DFT results

Calculations on KNZn (P-6m2, #187) with r2SCAN yield a cell volume V of 49.26 Å³ and a number of formula units Z of 1.

With r2SCAN, we obtain for InLa₅ (P-62m, #189) a cell volume V (Z = 1) of 203.8 Å³ and a volume per atom of 33.96 Å³.